Calculated properties

crystal; symmetry; functional; remark; mixing energy relative to W2PtAl3 and Nb2PtAl3 in the R-3m structure [meV per atom]
Al6Pt2WNb3; R3m; revTPSS; doubtful: it includes the strain energy of another functional's geometry; -16.51